DFT results

cubic Sc6Al2N (space group #225) by r²SCAN → unit cell volume 697.0 Å³, number of formula units Z 4
tetragonal CaPb (space group #123) by GGA-PBEsol → cell volume 57.42 Å³, number of formula units Z 1
Ag4Cu (space group C2/m) by EAM (force field) → cell volume V (20 atoms) 324.5 Å³
beta-quartz GeO2 (space group P6222) by MS2 → unit cell volume 152.0 Å³, number of atoms in the cell 9
KLiU2S5 (space group I4/mcm) by r²SCAN → volume of the conventional unit cell (36 atoms) 818.3 Å³
tetragonal Na2FeHfS4 (space group #82) by r²SCAN → unit cell volume (Z = 2) 405.8 Å³
cubic Pb2AlTaO6 (space group #225) by AM05 → volume of the unit cell (40 atoms) 484.2 Å³
orthorhombic TaW3 (space group #71) by r²SCAN → volume of the unit cell 130.6 Å³, number of formula units Z 2
cubic NbAg3 (space group #221) by MACE-MPA-0 (machine-learned potential) → cell volume (4 atoms) 74.02 Å³
hexagonal SnCu (space group #191) by TPSS → unit cell volume (6 atoms) 114.7 Å³, volume per atom 19.12 Å³
trigonal Hg9Te7 (space group #156) by r²SCAN → cell volume (Z = 1) 553.6 Å³
monoclinic Na3CrCo2O6 (space group #12) by PBE+U → volume of the unit cell 240.0 Å³, number of atoms in the cell 24, volume per atom 10.00 Å³
tetragonal Rb2Li2SeTe (space group #99) by vdW-DF3-opt1 → unit-cell volume 170.2 Å³, number of formula units Z 1
orthorhombic Ni2CuSi2 (space group #63) by r²SCAN → unit cell volume 926.4 Å³, number of atoms in the cell 80
trigonal CoPtCu (space group #156) by EAM (force field) → volume of the conventional unit cell (Z = 1) 37.28 Å³
cubic LiCo2Ge (space group #225) by r²SCAN → unit cell volume (16 atoms) 172.3 Å³, volume per atom 10.77 Å³
orthorhombic Zn3MoN4 (space group #31) by r2SCANh → cell volume (Z = 2) 193.0 Å³, volume per atom 12.06 Å³
wurtzite MgTe by GGA-PBEsol → conventional cell volume 133.6 Å³, number of formula units Z 2
La3Th4Ga3 (space group P21/m) by r²SCAN → volume of the unit cell 1183 Å³, number of atoms in the cell 40
monoclinic Sc3PdGa3 (space group #12) by r²SCAN → volume of the unit cell 531.7 Å³, number of formula units Z 4, volume per atom 18.99 Å³
Heusler TaRu2Al (space group Fm-3m) by GGA-PBEsol → unit cell volume (16 atoms) 229.7 Å³
Cd4SnSiO8 (space group P2/m) by MACE-MPA-0 (machine-learned potential) → unit cell volume (14 atoms) 172.3 Å³
tetragonal BaSrCa2Te8 (space group #89) by SevenNet-l3i5 (machine-learned potential) → unit-cell volume 414.3 Å³, number of formula units Z 1, volume per atom 34.52 Å³
rhombohedral CoMnN2 (space group #160) by r²SCAN → cell volume (hexagonal axes, 12 atoms) 123.0 Å³